SnSi3 [P-6m2] was studied in r2SCAN meta-GGA, where its N(E) within ~0.2 eV of EF equals 0.095 states/eV per atom.
AlV2O4 [I41/amd] was studied in HSE06 hybrid DFT, where its calculated bandgap energy equals 0.00 eV.
BiBr3 [P2_1/c] (uniaxial strain ε = +1% along [010]) was studied in r2SCAN+D3(BJ), where its electron effective mass m* equals 0.67 m₀.
When Cs2MgSn3Se8 (P212121) is measured, the density is 4.553 g/cm³ (orthorhombic, calculated from X-ray cell). Within r2SCAN+rVV10, Cs2MgSn3Se8 [P2_12_12_1] is found to have an E_above_hull of 0.0 meV atom⁻¹, a cohesive energy of the solid of 3.42 eV per atom, a ρ of 4.56 g/cc and a formation energy per atom including spin-orbit coupling of -0.887 eV per atom.